Hf2CoAs(10-1) (P21/m, monoclinic) was studied in DFT (r2SCAN), where its work function equals 3.26 eV.
Within DFT (r2SCAN), RbPaNpO6 (Imma) is found to have an energy above the hull (EAH) of 63 meV atom⁻¹, an E_coh of 6.36 eV/atom, a density of 6.15 g/cm3 and an E_form (SOC) of -3.237 eV/atom.
Within DFT (r2SCAN), Zn3BeSe4 (I-42m, tetragonal) is found to have a volume of 21.2 Å^3/atom.
Within hybrid DFT (HSE06), Pr2ErIn3Te6 (C2/m, monoclinic) (remark: 4f levels left out) is found to have a calculated minimum direct band gap of 0.97 eV.